Calculated properties

1. Bi2Se (P-3m1, #164): r2SCAN+rVV10 volume of the conventional unit cell (Z = 4) 373.1 Å³